{"formula": "TlAg3Mg8Ga4Se16", "sg": "Imm2", "xc": "HSEsol", "total spin moment [μB/formula unit]": 0.00}
{"formula": "CaNiO₆Si₂ clinopyroxene", "xc": "r2SCAN+U+rVV10", "total magnetic moment [μB/formula unit]": 0.00}
{"formula": "AlNiPd₂", "sg": "Fm-3m, cubic", "xc": "r2SCAN", "magnetic moment per formula unit [μB]": 0.00}
{"formula": "CPtTi₃", "sg": "Imma, orthorhombic", "xc": "r2SCAN", "total magnetic moment per formula unit [μB]": 0.00}
{"formula": "Cr₄N₅Zn", "sg": "I4/m, tetragonal", "xc": "r2SCAN", "net moment [μB/formula unit]": 0.00}
{"formula": "Mg15Hf48CrN16", "sg": "Fmm2", "xc": "r2SCAN", "remark": "the magnetic order is undecided", "magnetic moment [μB per formula unit]": 0.00}
{"formula": "Cr₂Mn₃O₈", "sg": "C2/m, monoclinic", "xc": "r2SCAN+U", "total magnetization [μB per formula unit]": 0.00}
{"formula": "Mo₃O₁₆P₃", "sg": "P-1, triclinic", "xc": "r2SCAN+U", "total magnetic moment per formula unit [μB]": 1.00}
{"formula": "V5Rh6Ga", "sg": "Immm", "xc": "r2SCAN", "net magnetic moment [μB per formula unit]": 0.00}
{"formula": "Al₂CoPt", "sg": "P4/mmm, tetragonal", "xc": "PBE", "total magnetic moment [μB/formula unit]": 0.76}
{"formula": "ScMg2Rh3", "sg": "P4/mmm", "xc": "r2SCAN", "magnetic moment [μB/formula unit]": 0.00}
{"formula": "CrFe₂O₄", "sg": "P4₁, tetragonal", "xc": "r2SCAN+U", "net magnetic moment [μB/formula unit]": 2.00}
{"formula": "B₂BaOs₂", "sg": "I4/mmm, tetragonal", "xc": "PBEsol", "total spin moment per formula unit [μB]": 0.00}
{"formula": "C15 LuRh2", "sg": "Fd-3m", "xc": "PBEsol", "total magnetization [μB per formula unit]": 0.00}
{"formula": "CuIrMg₂O₆", "sg": "P2₁/c, monoclinic", "xc": "r2SCAN", "total magnetic moment [μB/formula unit]": 0.00}
{"formula": "F₃H₃Mg₅Ni₄O₉", "sg": "P3m1, trigonal", "xc": "r2SCAN+U", "total magnetic moment per formula unit [μB]": 0.00}